Simulation summary

MgTiWO6 in R3 by DFT-r2SCAN → unit cell volume (hexagonal axes) 309.7 Å³, number of formula units Z 3
Ta3C2 in P-3m1, trigonal by DFT-r2SCAN → volume of the conventional unit cell 255.2 Å³, number of atoms in the cell 20
NiPdPtCo in Pmmm, orthorhombic by EAM (force field) → unit-cell volume (4 atoms) 51.46 Å³, volume per atom 12.87 Å³
BaK5H7 in Cmcm, orthorhombic by DFT-r2SCAN → cell volume 1155 Å³, number of atoms in the cell 52
GeBi2Se2Te2 in R3m, rhombohedral by rev-vdW-DF2 → volume of the conventional unit cell (hexagonal axes) 622.6 Å³, number of formula units Z 3
Pd4CuAgSn8 in C2/m by PET-OMAD-S (machine-learned potential) → unit cell volume 587.1 Å³, number of formula units Z 2
Sr2PdO3 in C2/c by DFT-r2SCAN → unit cell volume (Z = 4) 362.9 Å³
Nb2Rh2GaBi in I-42d by MACE-MPA-0 (machine-learned potential) → unit cell volume 471.6 Å³, number of formula units Z 4
Zr2BaCaO6 in P4mm, tetragonal by rigid-ion Morse (force field) (remark: doubtful) → volume of the conventional unit cell 143.9 Å³, number of formula units Z 1
ordered Ba0.5Sr1.5Pd in C2/m, monoclinic by r2SCAN+rVV10 → unit-cell volume 904.3 Å³, number of atoms in the cell 24, volume per atom 37.68 Å³
YSc2Al3N6 in P3m1 by DFT (LDA) → unit-cell volume (Z = 1) 119.7 Å³
CuAu-ordered Al0.5Ga0.5N in P-4m2, tetragonal by DFT-r2SCAN → conventional cell volume 43.56 Å³, number of atoms in the cell 4, volume per atom 10.89 Å³